First-principles data

According to r2SCAN+rVV10, α-Hg2MoO4 [C2/c] has a Bader volume averaged over Hg sites of 23.9 Å3, a Bader volume averaged over Mo sites of 9.2 Å3 and a Bader volume averaged over O sites of 13.7 Å3.

According to DFT (r2SCAN), YbPd2Si2 [I4/mmm] has a Bader volume averaged over Yb sites of 15.4 Å3, a Bader volume averaged over Pd sites of 19.0 Å3 and a Bader volume averaged over Si sites of 15.7 Å3.

At the DFT (r2SCAN) level, Mg2LaSr [P4/mmm, no. 123] shows a Bader volume averaged over Sr sites of 25.3 Å3, a Bader volume averaged over La sites of 34.5 Å3 and a Bader volume averaged over Mg sites of 38.7 Å3.

According to r2SCAN+rVV10, Bi5Rh2 [C2/c, no. 15] has a Bader volume averaged over Rh sites of 20.1 Å3 and a Bader volume averaged over Bi sites of 26.5 Å3.

At the DFT (r2SCAN) level, Ba3AgAu2 [Cmmm] shows a Bader volume averaged over Ba sites of 28.1 Å3, a Bader volume averaged over Ag sites of 35.2 Å3 and a Bader volume averaged over Au sites of 37.0 Å3.

According to DFT (r2SCAN), RuLa2Ra4SbO12 [R-3m, no. 166] has a Bader volume averaged over Ra sites of 26.6 Å3, a Bader volume averaged over La sites of 17.3 Å3, a Bader volume averaged over Ru sites of 9.8 Å3, a Bader volume averaged over Sb sites of 8.9 Å3 and a Bader volume averaged over O sites of 14.1 Å3.

According to DFT (r2SCAN), CaMnFeC2 [I-4m2] has a Bader volume averaged over Ca sites of 13.0 Å3, a Bader volume averaged over Mn sites of 9.4 Å3, a Bader volume averaged over Fe sites of 10.1 Å3 and a Bader volume averaged over C sites of 13.8 Å3.

At the DFT (r2SCAN) level, PdYCeSe3 [Cmcm, no. 63] shows a Bader volume averaged over Ce sites of 21.0 Å3, a Bader volume averaged over Y sites of 14.9 Å3, a Bader volume averaged over Pd sites of 20.5 Å3 and a Bader volume averaged over Se sites of 28.0 Å3.